Simulation summary

With r2SCAN+U, we obtain for MnSb2O4 (Pbcn) a formation enthalpy of -1.63 eV/atom. With r2SCAN+rVV10, we obtain for Pm2TeS2 (P-3m1) a formation enthalpy of -2.19 eV/atom. Calculations on Sn3Si3GeC3 (Cm) with MACE-MPA-0 (machine-learned potential) yield a formation enthalpy of 0.37 eV/atom. With r2SCAN+rVV10, we obtain for Sc6TeO4 (C2/m) a formation enthalpy of -2.37 eV/atom. With r²SCAN, we obtain for CsCdSb (P4/nmm) a formation enthalpy of -0.53 eV/atom. With r2SCAN+rVV10, we obtain for Na5Al32Ge4 (P4mm) a formation enthalpy of -0.05 eV/atom. Calculations on Rb2SiH6 (Fm-3m) with PET-MAD-S 1.6 (machine-learned potential) yield a formation enthalpy of -0.23 eV/atom. Calculations on Ca4Cd2SbAsBi2 (Cm) with r²SCAN yield a formation enthalpy of -0.92 eV/atom. Calculations on DyPt3B (P4mm) with r²SCAN yield a formation enthalpy of -1.03 eV/atom. Calculations on Pd6Te (R-3m) with r²SCAN yield a formation enthalpy of -0.14 eV/atom. Calculations on La3Fe2Cr2CmO12 (Pmm2) with r2SCAN+U yield a formation enthalpy of -2.94 eV/atom. With r2SCAN+rVV10, we obtain for Ba3Sr3Sb2As4 (P-62m) a formation enthalpy of -1.26 eV/atom.